| formula | space group | system | method | result |
|---|---|---|---|---|
| IrV5 | Cmmm | - | SevenNet-l3i5 (machine-learned potential) | wavenumber of the lowest-lying optical phonon at the Brillouin zone centre (negative if imaginary) 81.82 1/cm |
| In4N2PAs | Pm | +6.75% shear strain between [010] and [001] | PET-OMAD-S (machine-learned potential) | wavenumber of the lowest-lying optical phonon at the Brillouin zone centre (negative if imaginary) 38.08 1/cm |
| AlGaBeSe4 | I-4 | - | WC | wavenumber of the lowest-lying optical phonon at the Brillouin zone centre (negative if imaginary) 90.28 1/cm |
| Ni2PtHf | P4/mmm | on the lattice of HfPtPd2 | PBEsol | wavenumber of the lowest-lying optical phonon at the Brillouin zone centre (negative if imaginary) 80.60 1/cm |
| Ga2LiPSe2 | I-4m2 | - | PBEsol | wavenumber of the lowest-lying optical phonon at the Brillouin zone centre (negative if imaginary) 65.08 1/cm; energy at which optical absorption first reaches 10 per micrometre 2.598 eV; reflectance at 589 nm 27.89 %; 589 nm refractive index 3.230; 589 nm extinction coefficient 0.155; 193 nm refractive index 1.925 |
| ordered Co2Hf0.5Zr0.5Si2 | Cmmm | - | PBEsol | wavenumber of the lowest-lying optical phonon at the Brillouin zone centre (negative if imaginary) 114.5 1/cm; electron-phonon coupling constant λ 0.211; 300 K electron mean free path 10.49 nm |
| InGaSbAs | P3m1 | - | PBEsol | wavenumber of the lowest-lying optical phonon at the Brillouin zone centre (negative if imaginary) 24.47 1/cm |
| AlGa4N4As | I-4m2 | - | r2SCAN | wavenumber of the lowest-lying optical phonon at the Brillouin zone centre (negative if imaginary) 78.78 1/cm |